DFT results

HfZrRhIr (F-43m) | DFT-r2SCAN | ⟨q_Bader⟩(Hf) 1.68 e | ⟨q_Bader⟩(Zr) 1.68 e | ⟨q_Bader⟩(Rh) -1.32 e | ⟨q_Bader⟩(Ir) -2.04 e
C22H8F8 (P-1) | r2SCAN+rVV10 | ⟨q_Bader⟩(C) 0.22 e | ⟨q_Bader⟩(H) 0.07 e | ⟨q_Bader⟩(F) -0.67 e
K4Na2SbAs (P-6m2) | r2SCAN+rVV10 | ⟨q_Bader⟩(K) 0.70 e | ⟨q_Bader⟩(Na) 0.75 e | ⟨q_Bader⟩(Sb) -2.15 e | ⟨q_Bader⟩(As) -2.16 e
BaAg4Zn4 (I4/m) | DFT-r2SCAN | ⟨q_Bader⟩(Ba) 1.32 e | ⟨q_Bader⟩(Ag) -0.37 e | ⟨q_Bader⟩(Zn) 0.04 e
CaAg2Ga2 (P4/nmm) | DFT-r2SCAN | ⟨q_Bader⟩(Ca) 1.43 e | ⟨q_Bader⟩(Ag) -0.66 e | ⟨q_Bader⟩(Ga) -0.05 e
CsAcSeS (R3m) | r2SCAN+rVV10 | ⟨q_Bader⟩(Cs) 0.78 e | ⟨q_Bader⟩(Ac) 2.04 e | ⟨q_Bader⟩(Se) -1.39 e | ⟨q_Bader⟩(S) -1.43 e
Li2Sn2S3 (C2/m) | DFT-r2SCAN | ⟨q_Bader⟩(Li) 0.88 e | ⟨q_Bader⟩(Sn) 1.04 e | ⟨q_Bader⟩(S) -1.28 e
TaMnB3 (Cmcm) | DFT-r2SCAN | ⟨q_Bader⟩(Ta) 1.57 e | ⟨q_Bader⟩(Mn) 0.71 e | ⟨q_Bader⟩(B) -0.76 e
Ba3AgBiO6 (R-3c) | DFT-r2SCAN | ⟨q_Bader⟩(Ag) 0.53 e | ⟨q_Bader⟩(Ba) 1.57 e | ⟨q_Bader⟩(Bi) 2.47 e | ⟨q_Bader⟩(O) -1.28 e
Sc4Zr2Ge3C3 (C2/c) | DFT-r2SCAN | ⟨q_Bader⟩(Sc) 1.65 e | ⟨q_Bader⟩(Zr) 1.77 e | ⟨q_Bader⟩(Ge) -1.18 e | ⟨q_Bader⟩(C) -2.19 e
LaPdGeSi (Cmcm) | DFT-r2SCAN | ⟨q_Bader⟩(La) 1.54 e | ⟨q_Bader⟩(Pd) -1.13 e | ⟨q_Bader⟩(Ge) -0.72 e | ⟨q_Bader⟩(Si) 0.30 e
KLi2VCl6 (R-3) | r2SCAN+U+rVV10 | ⟨q_Bader⟩(K) 0.88 e | ⟨q_Bader⟩(Li) 0.91 e | ⟨q_Bader⟩(V) 1.80 e | ⟨q_Bader⟩(Cl) -0.75 e
LaCo2B2 (I4/mmm) | DFT-r2SCAN | ⟨q_Bader⟩(La) 1.53 e | ⟨q_Bader⟩(Co) -0.15 e | ⟨q_Bader⟩(B) -0.61 e
PtAgBi6 (R-3) | r2SCAN+rVV10 | ⟨q_Bader⟩(Pt) -0.93 e | ⟨q_Bader⟩(Ag) -0.25 e | ⟨q_Bader⟩(Bi) 0.20 e
YbZr2H7 (I4mm) | DFT-r2SCAN | ⟨q_Bader⟩(Yb) 1.52 e | ⟨q_Bader⟩(Zr) 1.73 e | ⟨q_Bader⟩(H) -0.71 e
CsCoAmSe3 (Cmcm) | r2SCAN+rVV10 | ⟨q_Bader⟩(Cs) 0.80 e | ⟨q_Bader⟩(Co) 0.70 e | ⟨q_Bader⟩(Am) 1.61 e | ⟨q_Bader⟩(Se) -1.04 e
Tl6SeI4 (P4/mnc) | r2SCAN+rVV10 | ⟨q_Bader⟩(Tl) 0.54 e | ⟨q_Bader⟩(Se) -0.90 e | ⟨q_Bader⟩(I) -0.58 e
MgNi2Ga (Fm-3m) | DFT-r2SCAN | ⟨q_Bader⟩(Mg) 1.59 e | ⟨q_Bader⟩(Ni) -0.76 e | ⟨q_Bader⟩(Ga) -0.07 e
Rb6ZnFeO5 (Cm) | r2SCAN+U | ⟨q_Bader⟩(Rb) 0.80 e | ⟨q_Bader⟩(Zn) 1.05 e | ⟨q_Bader⟩(Fe) 1.12 e | ⟨q_Bader⟩(O) -1.39 e
C8H9F8N4NiP (C2/c) | r2SCAN+rVV10 | ⟨q_Bader⟩(Ni) 1.33 e | ⟨q_Bader⟩(C) 0.58 e | ⟨q_Bader⟩(P) 3.99 e | ⟨q_Bader⟩(N) -1.31 e | ⟨q_Bader⟩(H) 0.20 e | ⟨q_Bader⟩(F) -0.82 e
BaBiSb (Cmcm) | r2SCAN+rVV10 | ⟨q_Bader⟩(Ba) 1.23 e | ⟨q_Bader⟩(Bi) -0.53 e | ⟨q_Bader⟩(Sb) -0.70 e
Sr2InF7 (P21/c) | DFT-r2SCAN | ⟨q_Bader⟩(Sr) 1.74 e | ⟨q_Bader⟩(In) 2.19 e | ⟨q_Bader⟩(F) -0.81 e
HfMoN2 (Pnma) | DFT-r2SCAN | ⟨q_Bader⟩(Hf) 2.24 e | ⟨q_Bader⟩(Mo) 1.14 e | ⟨q_Bader⟩(N) -1.69 e
La4GeSbTe2 (P2/m) | r2SCAN+rVV10 | ⟨q_Bader⟩(La) 1.57 e | ⟨q_Bader⟩(Ge) -1.91 e | ⟨q_Bader⟩(Sb) -1.67 e | ⟨q_Bader⟩(Te) -1.35 e
AgMgP2O7 (C2) | DFT-r2SCAN | ⟨q_Bader⟩(Ag) 1.13 e | ⟨q_Bader⟩(Mg) 1.79 e | ⟨q_Bader⟩(P) 3.89 e | ⟨q_Bader⟩(O) -1.53 e
CuAgIn (Pnma) | DFT-r2SCAN | ⟨q_Bader⟩(Cu) -0.16 e | ⟨q_Bader⟩(Ag) -0.18 e | ⟨q_Bader⟩(In) 0.34 e
RbGeSbBr6 (P312) | r2SCAN+rVV10 | ⟨q_Bader⟩(Rb) 0.86 e | ⟨q_Bader⟩(Ge) 1.03 e | ⟨q_Bader⟩(Sb) 1.45 e | ⟨q_Bader⟩(Br) -0.56 e
Ti5Rh6Zn (Immm) | DFT-r2SCAN | ⟨q_Bader⟩(Ti) 1.48 e | ⟨q_Bader⟩(Rh) -1.27 e | ⟨q_Bader⟩(Zn) 0.23 e
LaRhSe (P3m1) | DFT-r2SCAN | ⟨q_Bader⟩(La) 1.59 e | ⟨q_Bader⟩(Rh) -0.70 e | ⟨q_Bader⟩(Se) -0.89 e
Cr5Mn4 (I4/mmm) | DFT-r2SCAN | ⟨q_Bader⟩(Cr) 0.05 e | ⟨q_Bader⟩(Mn) -0.06 e
Sr2GeF8 (C2/m) | DFT-r2SCAN | ⟨q_Bader⟩(Sr) 1.74 e | ⟨q_Bader⟩(Ge) 2.82 e | ⟨q_Bader⟩(F) -0.79 e
Ba2SrSc2O6 (I4/mmm) | DFT-r2SCAN | ⟨q_Bader⟩(Ba) 1.52 e | ⟨q_Bader⟩(Sr) 1.59 e | ⟨q_Bader⟩(Sc) 1.99 e | ⟨q_Bader⟩(O) -1.44 e